First-principles data

formula  space group  theory  result
Cs2(O2)F6  P1  r2SCAN shifted to the HSE06 gap  n(589 nm) at 3° from the a axis 1.47; n (λ = 589 nm, E at 17° to c) 2.05; index of refraction at 43° to the b-axis for a wavelength of 589 nm 2.34
RbIrH2Cl8  #2  r2SCAN+rVV10 shifted to the HSE06 gap  index of refraction at 17° to the b-axis for a wavelength of 589 nm 1.53; n(589 nm) at 27° from the a axis 2.09; index of refraction at 589 nm for light polarized perpendicular to the ab-plane 2.37
K3La2PuS6  #12  r2SCAN+rVV10 shifted to the HSE06 gap  refractive index approximately perpendicular to (001) at a wavelength of 589 nm 2.02; n(589 nm) at 3° from the a axis 2.17; refractive index nb at 589 nm 2.18
TlHgAlF6  #74  r2SCAN shifted to the HSE06 gap  index of refraction for a-polarized light (589 nm) 1.69; refractive index nb at 589 nm 1.69; RI at 589 nm (along c) 1.68
RbNaCe2S4  Imma  r2SCAN+rVV10 shifted to the HSE06 gap  index of refraction for a-polarized light (589 nm) 2.11; refractive index nb at 589 nm 2.12; RI at 589 nm (along c) 2.11
RbK3Cu2As2  Pm  r2SCAN+rVV10 shifted to the HSE06 gap  n(589 nm) at 35° from the a axis 2.51; n (λ = 589 nm, E at 51° to c) 2.97; refractive index nb at 589 nm 3.28
PdGeF6  #148  r2SCAN shifted to the HSE06 gap  refractive index for 589 nm light polarised normal to the c axis 1.57; RI at 589 nm (along c) 1.59
Cs2AgCdF6  I4/mmm  r2SCAN shifted to the HSE06 gap  refractive index for 589 nm light polarised normal to the c axis 1.89; RI at 589 nm (along c) 1.65
Y3ReO8  #14  r2SCAN shifted to the HSE06 gap  n (λ = 589 nm, E at 5° to c) 2.42; refractive index at 589 nm nearly normal to the bc plane 2.46; refractive index nb at 589 nm 2.47
YBiTe3  #11  r2SCAN shifted to the HSE06 gap + SOC  n (λ = 589 nm, E at 48° to c) 4.14; refractive index nb at 589 nm 4.16; n(589 nm) at 36° from the a axis 4.30
TlNiVBr6  #5  r2SCAN+U+rVV10 shifted to the HSE06 gap  n(589 nm) at 38° from the a axis 2.20; refractive index nb at 589 nm 2.25; n (λ = 589 nm, E at 39° to c) 2.34
CdVI4  #12  r2SCAN+U+rVV10 shifted to the HSE06 gap  refractive index along a* (λ = 589 nm) 2.25; refractive index nb at 589 nm 2.33; RI at 589 nm (along c) 2.36
PbInBr3  #11  r2SCAN shifted to the HSE06 gap + SOC  n (λ = 589 nm, E at 33° to c) 2.50; n(589 nm) at 39° from the a axis 2.61; refractive index nb at 589 nm 2.64
NdBi3O4Br4  #38  r2SCAN+rVV10 shifted to the HSE06 gap  index of refraction for a-polarized light (589 nm) 2.49; refractive index nb at 589 nm 2.49; RI at 589 nm (along c) 2.31
RaCuFeCmO5  #99  r2SCAN+U shifted to the HSE06 gap  refractive index for 589 nm light polarised normal to the c axis 2.47; RI at 589 nm (along c) 2.12
K3Ca2USe6  #12  r2SCAN+rVV10 shifted to the HSE06 gap  index of refraction at 589 nm for light polarized perpendicular to the ab-plane 2.28; index of refraction at 4° to the b-axis for a wavelength of 589 nm 2.41; n(589 nm) at 4° from the a axis 2.41